Q: What does TM give for Ag2HgSiSTe3 (Cm, #8)?
A: The volume of the unit cell (Z = 2) is 442.9 Å³ and the volume per atom is 27.68 Å³.

Task: estimate the r2SCAN+rVV10 result for FeBi (P4/nmm).
Answer: conventional cell volume 92.76 Å³ and number of atoms in the cell 4

Q: What does r2SCAN give for RbAu (Fm-3m, #225)?
A: The cell volume V (8 atoms) is 336.7 Å³.

Q: What does PET-MAD-S 1.6 (machine-learned potential) give for Hf2Nb3CN4 (Cm)?
A: The volume of the conventional unit cell (Z = 2) is 227.8 Å³.

Q: What does r2SCAN give for Sc6Zn23Ge (Fm-3m, #225)?
A: The unit cell volume is 1870 Å³ and the number of formula units Z is 4.

Task: estimate the r2SCAN+rVV10 result for PdCr2Te4 (Fd-3m, #227).
Answer: conventional cell volume (56 atoms) 1417 Å³ and volume per atom 25.31 Å³

Q: What does PET-OMat-S (machine-learned potential) give for La6YSe8 (Fm-3m, #225)?
A: The volume of the conventional unit cell is 1789 Å³, the number of formula units Z is 4 and the volume per atom is 29.81 Å³.

Q: What does PET-MAD-S 1.6 (machine-learned potential) give for BaSnS2 (Pm, #6)?
A: The cell volume V is 114.7 Å³ and the number of formula units Z is 1.